Computed values

Q: What does DD-RSH-CAM give for HHgSbSi (No. 156)?
A: The computed direct band gap is 2.450 eV.

Q: What does SOGGA give for a (1 1 0) slab of IS2SbSr (No. 11) (8.4 Å film) (remark: doubtful: the cells may differ in a second way, such as a distortion that only some of them made, so their differences needn't come from the stated change)?
A: The computed direct band gap is 2.169 eV.